First-principles data

AgCuF3 (P-1) was studied in r2SCAN, where its net spin moment equals 0.00 Bohr magnetons per atom.